Simulation summary

BiNd2O2 (space group I4/mmm)
functional: r2SCAN meta-GGA
difference in reflectivity between polarization directions at a wavelength of 633 nm: 50 points
avg. imaginary dielectric constant from band-to-band transitions (800–2500 nm): 1.1
volume-normalized absorption cross-section of a small spherical particle in water, averaged over λ = 700–1350 nm: 15.0 μm² per μm³
volume-normalized absorption cross-section of a small spherical particle in water, averaged over λ = 400–700 nm: 17.4 μm² per μm³